At the r²SCAN with HSE06 band edges level, a missing As atom (v$_\text{As}$) in As$_{4}$Be$_{2}$GeSi (space group I-4, No. 82) shows a ZPL for capture of a valence-band hole (initial charge state -1) of 0.89 eV, a relaxation energy E$_{rel}$ (hole capture, initial charge -1) of 0.18 eV, an average phonon energy for hole capture in charge state -1 of 29 meV, a lower limit of the Huang-Rhys parameter for hole capture at q = -1 of 6.2, a crossing-point barrier for nonradiative multiphonon hole capture by the center in charge state -1 of 0.70 eV and an emission peak energy for radiative hole capture in charge state -1 of 0.71 eV.

According to r²SCAN with HSE06 band edges, a Mg dopant on an Y site (Mg$_\text{Y}$) in BaO$_{17}$Si$_{5}$Y$_{4}$ (space group P2$_{1}$/m, No. 11) (Wyck. 4f, x/a = 0.35, y/b = 0.66, z/c = 0.02) has an E$_{ZPL}$ (electron capture, initial charge 0) of 5.34 eV, a d$_{FC}$ (electron capture, initial charge state 0) of 1.27 eV, a mean phonon energy E$_{ph}$ for capture of an electron by the 0 charge state of 79 meV, a lower bound on the HR factor for electron capture at charge 0 of 16.0, a classical barrier for electron capture by multiphonon emission at a center of charge 0 of 3.28 eV and a peak emission energy E$_{em}$ for electron capture at charge 0 (if radiative) of 4.07 eV.

At the r²SCAN with HSE06 band edges level, Si vacancy in Na2MgSi5O12 (space group P2/c) (site 2f at 0.5 0.85 0.25) shows an E$_{ZPL}$ (electron capture, initial charge -3) of 2.23 eV, a d$_{FC}$ (electron capture, initial charge state -3) of 1.89 eV, a mean phonon energy E$_{ph}$ for capture of an electron by the -3 charge state of 69 meV and a classical barrier for electron capture by multiphonon emission at a center of charge -3 of 0.02 eV.

At the r²SCAN with HSE06 band edges level, antisite Zr on the Ba sublattice (Zr$_\text{Ba}$) in BaZrO$_{3}$ (BZO) (space group R-3c, No. 167) (remark: further charges may be stable) shows a ZPL for capture of a valence-band hole (initial charge state +1) of 3.71 eV, a relaxation energy E$_{rel}$ (hole capture, initial charge +1) of 0.93 eV, an average phonon energy for hole capture in charge state +1 of 59 meV, a lower limit of the Huang-Rhys parameter for hole capture at q = +1 of 15.8, a crossing-point barrier for nonradiative multiphonon hole capture by the center in charge state +1 of 2.07 eV and an emission peak energy for radiative hole capture in charge state +1 of 2.78 eV.

According to r²SCAN+rVV10 with HSE06 band edges, a N dopant on a Se site (N$_\text{Se}$) in Al$_{2}$Se$_{4}$Sr (space group Cccm, No. 66) (Wyckoff 8l, x/a = 0.24, y/b = 0.92, z/c = 0) has an E$_{ZPL}$ (electron capture, initial charge 0) of 3.25 eV, a d$_{FC}$ (electron capture, initial charge state 0) of 1.08 eV, a mean phonon energy E$_{ph}$ for capture of an electron by the 0 charge state of 34 meV, a lower bound on the HR factor for electron capture at charge 0 of 31.5, a classical barrier for electron capture by multiphonon emission at a center of charge 0 of 1.08 eV and a peak emission energy E$_{em}$ for electron capture at charge 0 (if radiative) of 2.17 eV.

According to r²SCAN with HSE06 band edges, interstitial C in 21R-SiC (space group R3m) has a ZPL for capture of a valence-band hole (initial charge state 0) of 1.59 eV, a relaxation energy E$_{rel}$ (hole capture, initial charge 0) of 0.38 eV, an average phonon energy for hole capture in charge state 0 of 117 meV, a lower limit of the Huang-Rhys parameter for hole capture at q = 0 of 3.3, a crossing-point barrier for nonradiative multiphonon hole capture by the center in charge state 0 of 0.96 eV and an emission peak energy for radiative hole capture in charge state 0 of 1.21 eV.

At the r²SCAN with HSE06 band edges level, antisite N on the Ge sublattice (N$_\text{Ge}$) in CdGeN$_{2}$ (cadmium germanium nitride) (space group I-42d, No. 122) shows a ZPL for capture of a valence-band hole (initial charge state 0) of 1.73 eV, a relaxation energy E$_{rel}$ (hole capture, initial charge 0) of 0.29 eV, an average phonon energy for hole capture in charge state 0 of 80 meV, a crossing-point barrier for nonradiative multiphonon hole capture by the center in charge state 0 of 1.79 eV, an emission peak energy for radiative hole capture in charge state 0 of 1.44 eV and a 300 K emission peak width (FWHM) for capture of a VBM hole by the 0 charge state of 0.37 eV.

At the r²SCAN with HSE06 band edges level, interstitial Al (Al$_\text{i}$) in 2H delafossite copper(I) aluminate shows an E$_{ZPL}$ (electron capture, initial charge +2) of 1.75 eV, a d$_{FC}$ (electron capture, initial charge state +2) of 0.45 eV, a peak emission energy E$_{em}$ for electron capture at charge +2 (if radiative) of 1.30 eV and a spectral width of the emission at T = 300 K (e⁻ capture, initial q = +2) of 0.39 eV.

At the r²SCAN+rVV10 with HSE06 band edges level, a missing Ge atom (v$_\text{Ge}$) in AgGeInTe$_{4}$ (space group I-4, No. 82) (remark: further charges may be stable) shows a ZPL for capture of a valence-band hole (initial charge state -1) of 0.74 eV, a relaxation energy E$_{rel}$ (hole capture, initial charge -1) of 0.27 eV, an average phonon energy for hole capture in charge state -1 of 8 meV, a lower limit of the Huang-Rhys parameter for hole capture at q = -1 of 35.9, a crossing-point barrier for nonradiative multiphonon hole capture by the center in charge state -1 of 0.21 eV and an emission peak energy for radiative hole capture in charge state -1 of 0.47 eV.

At the r²SCAN+rVV10 with HSE06 band edges level, a missing Se atom (v$_\text{Se}$) in GeSSe (space group P2$_{1}$/c, No. 14) shows a ZPL for capture of a valence-band hole (initial charge state -1) of 1.90 eV, a relaxation energy E$_{rel}$ (hole capture, initial charge -1) of 0.63 eV, an average phonon energy for hole capture in charge state -1 of 20 meV, a lower limit of the Huang-Rhys parameter for hole capture at q = -1 of 30.8, a crossing-point barrier for nonradiative multiphonon hole capture by the center in charge state -1 of 0.64 eV and an emission peak energy for radiative hole capture in charge state -1 of 1.27 eV.

At the r²SCAN with HSE06 band edges level, a Co dopant on a Mg site (Co$_\text{Mg}$) in wurtz-stannite Cu$_{2}$MgS$_{4}$Si shows a ZPL for capture of a valence-band hole (initial charge state -1) of 1.91 eV, a relaxation energy E$_{rel}$ (hole capture, initial charge -1) of 0.18 eV, an average phonon energy for hole capture in charge state -1 of 34 meV, a lower limit of the Huang-Rhys parameter for hole capture at q = -1 of 5.4, a crossing-point barrier for nonradiative multiphonon hole capture by the center in charge state -1 of 4.05 eV and an emission peak energy for radiative hole capture in charge state -1 of 1.73 eV.

According to r²SCAN with HSE06 band edges, a Ti dopant on an Al site (Ti$_\text{Al}$) in monoclinic strontium aluminate (Wyckoff position 2a (0.27, 0.65, 0.2)) has a ZPL for capture of a valence-band hole (initial charge state 0) of 4.97 eV.

At the r²SCAN with HSE06 band edges level, a Pb dopant on a Bi site (Pb$_\text{Bi}$) in kyawthuite (bismuth antimonate) shows an E$_{ZPL}$ (electron capture, initial charge 0) of 2.93 eV, a d$_{FC}$ (electron capture, initial charge state 0) of 0.65 eV, a mean phonon energy E$_{ph}$ for capture of an electron by the 0 charge state of 57 meV, a lower bound on the HR factor for electron capture at charge 0 of 11.3 and a peak emission energy E$_{em}$ for electron capture at charge 0 (if radiative) of 2.29 eV.

According to r²SCAN with HSE06 band edges, a Ni dopant on a Mg site (Ni$_\text{Mg}$) in clinoenstatite (magnesium metasilicate) (site multiplicity 4, Wyckoff letter e, coordinates 0.25 0.65 0.47) (remark: further charges may be stable) has an E$_{ZPL}$ (electron capture, initial charge +1) of 5.49 eV, a d$_{FC}$ (electron capture, initial charge state +1) of 1.18 eV, a mean phonon energy E$_{ph}$ for capture of an electron by the +1 charge state of 88 meV, a lower bound on the HR factor for electron capture at charge +1 of 13.4, a classical barrier for electron capture by multiphonon emission at a center of charge +1 of 3.93 eV and a peak emission energy E$_{em}$ for electron capture at charge +1 (if radiative) of 4.31 eV.

According to r²SCAN with HSE06 band edges, antisite N on the Ga sublattice (N$_\text{Ga}$) in ordered Sc$_{0.25}$Ga$_{0.75}$N (space group Cm, No. 8) (Wyckoff position 2a (0.5, 0, 0.49)) (remark: further charges may be stable) has an E$_{ZPL}$ (electron capture, initial charge +1) of 1.90 eV, a d$_{FC}$ (electron capture, initial charge state +1) of 1.46 eV, a mean phonon energy E$_{ph}$ for capture of an electron by the +1 charge state of 30 meV, a lower bound on the HR factor for electron capture at charge +1 of 47.9 and a classical barrier for electron capture by multiphonon emission at a center of charge +1 of 0.03 eV.

According to r²SCAN+rVV10 with HSE06 band edges, a W dopant on a vanadium site (W$_\text{V}$) in O$_{9}$Se$_{2}$V$_{2}$ (space group P2$_{1}$/c, No. 14) (site multiplicity 4, Wyckoff letter e, coordinates 0.04 0.17 0.43) (remark: further charges may be stable) has a ZPL for capture of a valence-band hole (initial charge state 0) of 2.42 eV, a relaxation energy E$_{rel}$ (hole capture, initial charge 0) of 0.57 eV, an average phonon energy for hole capture in charge state 0 of 85 meV and an emission peak energy for radiative hole capture in charge state 0 of 1.84 eV.

At the r²SCAN with HSE06 band edges level, a Mn dopant on a Sb site (Mn$_\text{Sb}$) in Cd$_{2}$K$_{3}$O$_{6}$Sb (space group C2/m, No. 12) shows an E$_{ZPL}$ (electron capture, initial charge 0) of 2.01 eV, a d$_{FC}$ (electron capture, initial charge state 0) of 0.50 eV, a mean phonon energy E$_{ph}$ for capture of an electron by the 0 charge state of 57 meV, a lower bound on the HR factor for electron capture at charge 0 of 8.8, a classical barrier for electron capture by multiphonon emission at a center of charge 0 of 1.13 eV and a peak emission energy E$_{em}$ for electron capture at charge 0 (if radiative) of 1.51 eV.

According to r²SCAN with HSE06 band edges, interstitial Ga (Ga$_\text{i}$) in SrGa$_{2}$O$_{4}$ (strontium gallate) (space group P2$_{1}$, No. 4) (remark: further charges may be stable) has a ZPL for capture of a valence-band hole (initial charge state +1) of 2.48 eV, a relaxation energy E$_{rel}$ (hole capture, initial charge +1) of 1.16 eV, an average phonon energy for hole capture in charge state +1 of 52 meV, a lower limit of the Huang-Rhys parameter for hole capture at q = +1 of 22.3, a crossing-point barrier for nonradiative multiphonon hole capture by the center in charge state +1 of 0.38 eV and an emission peak energy for radiative hole capture in charge state +1 of 1.32 eV.

At the HSE06 level, a Co dopant on a La site (Co$_\text{La}$) in A-lanthanum(III) oxide shows an E$_{ZPL}$ (electron capture, initial charge 0) of 3.25 eV, a d$_{FC}$ (electron capture, initial charge state 0) of 1.23 eV, a mean phonon energy E$_{ph}$ for capture of an electron by the 0 charge state of 69 meV, a lower bound on the HR factor for electron capture at charge 0 of 17.7, a classical barrier for electron capture by multiphonon emission at a center of charge 0 of 0.84 eV and a peak emission energy E$_{em}$ for electron capture at charge 0 (if radiative) of 2.03 eV.

At the r²SCAN with HSE06 band edges level, a K dopant on a Ba site (K$_\text{Ba}$) in BaLa$_{2}$O$_{5}$Zn (space group I4/mcm, No. 140) shows an E$_{ZPL}$ (electron capture, initial charge 0) of 4.16 eV, a d$_{FC}$ (electron capture, initial charge state 0) of 0.91 eV, a mean phonon energy E$_{ph}$ for capture of an electron by the 0 charge state of 39 meV, a lower bound on the HR factor for electron capture at charge 0 of 23.1, a classical barrier for electron capture by multiphonon emission at a center of charge 0 of 2.91 eV and a peak emission energy E$_{em}$ for electron capture at charge 0 (if radiative) of 3.25 eV.

According to r²SCAN with HSE06 band edges, a Mn dopant on a Nb site (Mn$_\text{Nb}$) in Ba$_{2}$AlNbO$_{6}$ (barium aluminum niobate) (space group Fm-3m, No. 225) has a ZPL for capture of a valence-band hole (initial charge state -2) of 2.99 eV, a relaxation energy E$_{rel}$ (hole capture, initial charge -2) of 1.08 eV, an average phonon energy for hole capture in charge state -2 of 63 meV, a lower limit of the Huang-Rhys parameter for hole capture at q = -2 of 17.1, a crossing-point barrier for nonradiative multiphonon hole capture by the center in charge state -2 of 0.84 eV and an emission peak energy for radiative hole capture in charge state -2 of 1.91 eV.

According to r²SCAN with HSE06 band edges, interstitial O in MgTa2O6 (space group P42/mnm) (remark: further charges may be stable) has a ZPL for capture of a valence-band hole (initial charge state -1) of 2.55 eV and a crossing-point barrier for nonradiative multiphonon hole capture by the center in charge state -1 of 0.02 eV.

According to r²SCAN with HSE06 band edges, a P dopant on a S site (P$_\text{S}$) in antifluorite disodium sulfide (space group Fm-3m, No. 225) has a ZPL for capture of a valence-band hole (initial charge state -1) of 2.21 eV, a relaxation energy E$_{rel}$ (hole capture, initial charge -1) of 0.56 eV, an average phonon energy for hole capture in charge state -1 of 30 meV, a lower limit of the Huang-Rhys parameter for hole capture at q = -1 of 18.6, a crossing-point barrier for nonradiative multiphonon hole capture by the center in charge state -1 of 1.24 eV and an emission peak energy for radiative hole capture in charge state -1 of 1.66 eV.

According to r²SCAN with HSE06 band edges, a missing Sr atom (v$_\text{Sr}$) in Al$_{3}$Ge$_{2}$O$_{14}$SbSr$_{3}$ (space group P321, No. 150) (remark: further charges may be stable) has an E$_{ZPL}$ (electron capture, initial charge -1) of 3.31 eV, a d$_{FC}$ (electron capture, initial charge state -1) of 1.50 eV, a mean phonon energy E$_{ph}$ for capture of an electron by the -1 charge state of 64 meV, a lower bound on the HR factor for electron capture at charge -1 of 23.4, a classical barrier for electron capture by multiphonon emission at a center of charge -1 of 0.55 eV and a peak emission energy E$_{em}$ for electron capture at charge -1 (if radiative) of 1.81 eV.

According to r²SCAN with HSE06 band edges, a N dopant on an O site (N$_\text{O}$) in Al$_{4}$CO$_{4}$ (aluminum tetraoxycarbide) (space group Cmc2$_{1}$, No. 36) (Wyckoff position 4a (0, 0.2, 0.84)) has an E$_{ZPL}$ (electron capture, initial charge 0) of 2.88 eV, a d$_{FC}$ (electron capture, initial charge state 0) of 0.92 eV, a mean phonon energy E$_{ph}$ for capture of an electron by the 0 charge state of 79 meV, a lower bound on the HR factor for electron capture at charge 0 of 11.6 and a peak emission energy E$_{em}$ for electron capture at charge 0 (if radiative) of 1.96 eV.

At the r²SCAN+rVV10 with HSE06 band edges level, a F dopant on a S site (F$_\text{S}$) in AgK$_{2}$S$_{4}$Sb (space group Pnn2, No. 34) (Wyck. 4c, x/a = 0.04, y/b = 0.8, z/c = 0.32) shows an E$_{ZPL}$ (electron capture, initial charge +1) of 1.32 eV and a classical barrier for electron capture by multiphonon emission at a center of charge +1 of 0.01 eV.

At the r²SCAN with HSE06 band edges level, a missing Si atom (v$_\text{Si}$) in MgSiSr (space group Pnma, No. 62) (remark: further charges may be stable) shows a ZPL for capture of a valence-band hole (initial charge state +1) of 0.19 eV, a relaxation energy E$_{rel}$ (hole capture, initial charge +1) of 0.15 eV, an average phonon energy for hole capture in charge state +1 of 24 meV, a lower limit of the Huang-Rhys parameter for hole capture at q = +1 of 6.4 and a crossing-point barrier for nonradiative multiphonon hole capture by the center in charge state +1 of 0.00 eV.

At the r²SCAN+rVV10 with HSE06 band edges level, interstitial H in rock-salt BaTe (space group Fm-3m) shows an E$_{ZPL}$ (electron capture, initial charge 0) of 1.34 eV.

According to r²SCAN with HSE06 band edges, a Nb dopant on a Ti site (Nb$_\text{Ti}$) in B$_{2}$O$_{6}$TiZn (space group P2$_{1}$/c, No. 14) (remark: further charges may be stable) has a ZPL for capture of a valence-band hole (initial charge state 0) of 3.35 eV, a relaxation energy E$_{rel}$ (hole capture, initial charge 0) of 0.83 eV, an average phonon energy for hole capture in charge state 0 of 100 meV, a lower limit of the Huang-Rhys parameter for hole capture at q = 0 of 8.3 and an emission peak energy for radiative hole capture in charge state 0 of 2.52 eV.

According to r²SCAN with HSE06 band edges, a missing F atom (v$_\text{F}$) in Ag$_{2}$BaF$_{2}$SrTe$_{2}$ (space group P4mm, No. 99) has a ZPL for capture of a valence-band hole (initial charge state 0) of 1.48 eV, a relaxation energy E$_{rel}$ (hole capture, initial charge 0) of 0.47 eV, an average phonon energy for hole capture in charge state 0 of 19 meV, a lower limit of the Huang-Rhys parameter for hole capture at q = 0 of 24.8, a crossing-point barrier for nonradiative multiphonon hole capture by the center in charge state 0 of 0.54 eV and an emission peak energy for radiative hole capture in charge state 0 of 1.01 eV.

According to r²SCAN+rVV10 with HSE06 band edges, a F dopant on a Se site (F$_\text{Se}$) in AgGaSeTe (space group Cc, No. 9) has an E$_{ZPL}$ (electron capture, initial charge 0) of 0.95 eV, a mean phonon energy E$_{ph}$ for capture of an electron by the 0 charge state of 15 meV and a classical barrier for electron capture by multiphonon emission at a center of charge 0 of 0.01 eV.

According to r²SCAN with HSE06 band edges, a missing Mg atom (v$_\text{Mg}$) in MgO$_{5}$Sn$_{2}$ (space group Cmcm, No. 63) has an E$_{ZPL}$ (electron capture, initial charge +1) of 2.03 eV, a d$_{FC}$ (electron capture, initial charge state +1) of 1.40 eV, a mean phonon energy E$_{ph}$ for capture of an electron by the +1 charge state of 100 meV, a lower bound on the HR factor for electron capture at charge +1 of 14.1 and a classical barrier for electron capture by multiphonon emission at a center of charge +1 of 0.07 eV.